Simulation summary

With DFT (r2SCAN), we obtain for TbTe [P63/mmc, hexagonal] (remark: 4f moments left out) a magnetic moment of 0.00 μB/formula unit. Calculations on Cs5GdO3S [P1] with DFT-PBE yield a total spin moment of 7.0 μB/formula unit. With DFT (r2SCAN), we obtain for Na6UMg2P [Pmmn] (remark: the magnetic order is undecided) a magnetic moment per formula unit of 3.01 μB. With DFT (r2SCAN), we obtain for LaTc3Si2 [P6/mmm, hexagonal] a total magnetic moment of 1.95 μB per formula unit. With DFT (r2SCAN), we obtain for K2LiZn3F12 [R-3m, rhombohedral] a total magnetic moment of 3.00 μB/formula unit. With r2SCAN+rVV10, we obtain for Rb3Te2S [P-62m, hexagonal] a total magnetic moment of 0.00 μB per formula unit. With r2SCAN+rVV10, we obtain for HgAu2GeTe3Se [Cm, monoclinic] a net magnetic moment of 0.00 μB per formula unit. With r2SCAN+rVV10, we obtain for InGaSe3 [R3m] a net moment per formula unit of 0.00 μB. Calculations on Nb3Se8Br4 [Ccce, orthorhombic] with r2SCAN+rVV10 yield a total spin moment of 0.00 μB per formula unit. With DFT-PBE, we obtain for L12-ordered NiPt3 a magnetic moment per formula unit of 0.00 μB. Calculations on TiNiSi-type YPdAl with DFT (r2SCAN) yield a magnetic moment per formula unit of 0.00 μB. Calculations on TiTaNbCo9 [Amm2, orthorhombic] with DFT-PBE (remark: doubtful; another spin order may be lower) yield a magnetic moment of 4.26 μB per formula unit. Calculations on FeCoPd2As2 [P-4m2, tetragonal] with DFT (r2SCAN) (remark: the magnetic order is undecided) yield a total magnetic moment per formula unit of 0.00 μB. Calculations on NiTi6N4 [Cmcm, orthorhombic] with DFT (r2SCAN) yield a net magnetisation per formula unit of 0.00 μ_B. With DFT (r2SCAN), we obtain for Tb3Al [Pm-3m] (remark: 4f moments left out; the magnetic order is undecided) a total magnetic moment per formula unit of 0.7 μB. With DFT-PBE, we obtain for MgAl2Ge2 [P-3m1, trigonal] a net moment of 0.00 μB/formula unit. Calculations on RbNaAu4 [F-43m] with DFT (r2SCAN) yield a magnetic moment of 0.00 μB/formula unit. Calculations on Rb3Au3As2 [R-3m] with r2SCAN+rVV10 yield a total magnetic moment per formula unit of 0.00 μB. Calculations on Cr2SeO6 [P42/mnm, tetragonal] with PBE+U yield a net moment per formula unit of 0.00 μB. With DFT (r2SCAN), we obtain for FeCu4Se2S2 [Fmm2, orthorhombic] (remark: another spin order may be lower) a total spin moment of 4.00 μB per formula unit. Calculations on ZnPt3O7 [Pnma] with r2SCAN+U yield a net moment of 0.00 μB/formula unit. Calculations on CsCrTe2 [C2/m, monoclinic] with r2SCAN+rVV10 (remark: another spin order may be lower) yield a net moment per formula unit of 3.0 μB. Calculations on hexagonal CdS with r2SCAN+rVV10 yield a total spin moment of 0.00 μB/formula unit. With DFT (r2SCAN), we obtain for YMnFe4 [F-43m, cubic] a net moment of 13.39 μB/formula unit.